Compound & Symmetry & Case & Functional & Remark & Result \\
\hline
tetragonal InNbPd$_{2}$ & P4/mmm & - & DFT (r2SCAN) & - & C11 227 GPa; C12 123 GPa; C13 142 GPa; C33 213 GPa; C44 85.4 GPa; C66 46.6 GPa \\
SrPd5 & P6/mmm & (11-20) surface & r2SCAN+rVV10 & - & surface energy per unit area 1.64 J m⁻² \\
Cu2Ge & I4/mmm & - & DFT (r2SCAN) & - & electronic density of states at the Fermi level N(E$_{F}$) 0.29 per eV per atom \\
tetragonal WSi$_{2}$(001) covered by hexagonal La(0001) & - & - & r2SCAN+rVV10 & - & work of separation 3.47 J m⁻²; shortest nearest-neighbor distance across the interface 2.91 angstrom; contact potential difference (CPD) -1.23 eV \\
hexagonal Al$_{3}$PtY$_{2}$ & P6$_{3}$/mmc & - & DFT (r2SCAN) & - & absorption cross section per unit volume of a small sphere in water from 400 to 700 nm 16 μm²/μm³; absorption cross section per unit volume of a small sphere in water from 700 to 1350 nm 7.5 μm²/μm³ \\
hexagonal niobium ditelluride (NbTe$_{2}$) & P$\bar{6}$m2 & - & r2SCAN+rVV10 & - & Fermi-level density of states g(E$_{F}$) in the presence of SOC 0.51 per eV per atom \\
tetragonal Cu$_{2}$TbGdO$_{2}$Te$_{2}$ & P4mm & - & DFT (r2SCAN) & 4f levels left out & energy above the hull (EAH) 37 meV/atom; calculated density 8.06 g/cm³; M$_{tot}$ (excl. Tb 4f) 0.00 μB per formula unit \\
monoclinic Co$_{7}$Sb$_{2}$O$_{12}$ & C2 & - & r2SCAN+U & - & hole effective density of states (Nv) at 300 K 1.5e+20 cm^-3; energy offset ΔE to the next same-spin valence band 0.00 eV; energy distance to the opposite-spin VBM 0.46 eV \\
LiSr6Tl & I4/mmm & - & DFT (r2SCAN) & - & Drude plasma energy ħΩ_p 1.97 eV; root mean square (RMS) electron velocity on the Fermi surface 3.97 ×10⁵ m/s; ρλ 53.8 ×10⁻¹⁶ Ω m²; smallest principal plasma frequency 0.59 eV; maximum Drude plasma frequency 2.38 eV; resistivity × MFP along the best axis 37.3 ×10⁻¹⁶ Ω m² \\
hexagonal Cs$_{3}$B$_{6}$H$_{12}$Se$_{4}$Br & P6$_{3}$mc & selenium-on-boron antisite (SeB), Wyckoff position 6c at (0.23, 0.77, 0.37), chemical potentials set by the host's decomposition phases & r2SCAN with HSE06 band edges & - & formation energy ΔE$_{f}$ with the Fermi level at the center of the bandgap 1.59 eV \\
tetragonal Ni$_{9}$ScGe$_{2}$ & P4/mmm & - & DFT (r2SCAN) & - & L* value 83; redness (a*) 0.00; CIELAB b* 9; chroma in the CIE L*a*b* colour space 9 \\
monoclinic EuPd$_{2}$S$_{4}$O$_{16}$ & C2/m & - & DFT (r2SCAN) & - & atomic volume 14.2 Å^3/atom \\
tetragonal BiHf$_{7}$ & I4/mmm & - & DFT (r2SCAN) & - & enthalpy of formation -0.02 eV atom⁻¹ \\
SbSeCl & P21/m & sheet, 3 layers & rVV10 & - & cleavage energy E$_{cl}$ 0.32 J m⁻² \\
rhombohedral AlCaC & R$\bar{3}$m & - & r2SCAN+rVV10 & - & resistivity–mean free path product along the worst axis 158 ×10⁻¹⁶ Ω m² \\
cubic LiK$_{2}$AsF$_{6}$ & Fm$\bar{3}$m & - & r2SCAN shifted to the HSE06 gap & - & optical absorption edge at 10 μm⁻¹ (direct transitions only) 6.31 eV; absorption coefficient at 589 nm from direct transitions 0.00 per μm; theoretical maximum power conversion efficiency of a 0.5 μm thick solar cell from direct absorption 0.0 % \\
monoclinic VCsS$_{2}$ & C2/c & absolute temperature 600 K & r2SCAN+rVV10 & - & cubic anharmonic force as a percentage of the harmonic force at classical thermal displacements 27; Γ$_{4ph}$ as a percentage of Γ$_{total}$ for heat-carrying phonons 25; Wigner coherence term as a percentage of total κ$_{L}$ 11 \\
rhombohedral InZr$_{2}$C & R3m & - & hybrid DFT (HSE06) & - & enthalpy of formation -0.84 eV atom⁻¹ \\
orthorhombic AgLiS & Cmme & - & hybrid DFT (HSE06) & - & enthalpy of formation -0.81 eV atom⁻¹ \\
hexagonal SnTi$_{4}$SiN$_{2}$ & P$\bar{6}$m2 & - & WC & - & computed bandgap energy 0.00 eV \\
Cs2PbTe2 & Ibam & - & evGW@r2SCAN & - & computed bandgap energy 2.79 eV \\
tetragonal Ni$_{2}$CaSi$_{2}$ & I4/mmm & - & DFT (r2SCAN) & - & atomic volume 15.1 Å^3/atom \\
Y5Si4 & P21/c & (010) surface, ending in half a plane of Y over 2 Si, Si, Si, Y, 3 Y, 3 Y, Y, Si, Si, 2 Si and 2 Y & DFT (r2SCAN) & - & directionally averaged tensile surface stress 0.7 N/m \\
Ni29Al5P5 & P4mm & (001) surface, another cut & DFT (r2SCAN) & - & surface energy per unit area 1.59 J m⁻² \\